DFT results

magnesium nickel arsenide (Mg6Ni16As7) (Fm-3m)
functional: DFT-r2SCAN
volume of the unit cell: 1494 Å³
number of formula units Z: 4

indium scandium aluminum nitride (In4ScAlN6) (P3m1)
functional: DFT-r2SCAN
volume of the conventional unit cell (12 atoms): 174.3 Å³
volume per atom: 14.52 Å³

ThCu5Al7 (Imm2)
functional: DFT-r2SCAN
conventional cell volume (Z = 2): 391.3 Å³
volume per atom: 15.05 Å³

intermetallic Re3Ga (Cmcm)
functional: DFT (LDA)
cell volume V (16 atoms): 230.5 Å³
volume per atom: 14.41 Å³

cesium zinc arsenide (CsZnAs) (P63/mmc)
functional: SCAN+rVV10
cell volume V (6 atoms): 180.8 Å³
volume per atom: 30.13 Å³

cubic perovskite CsMgCl3 (Pm-3m)
functional: MS-PBEl
unit cell volume (5 atoms): 137.8 Å³

LiCa2NSe (P4/mmm)
functional: PBEsol+D3
volume of the conventional unit cell (Z = 1): 88.90 Å³
volume per atom: 17.78 Å³

LaB3O6 (P21)
functional: DFT-PBE
unit cell volume: 182.2 Å³
number of atoms in the cell: 20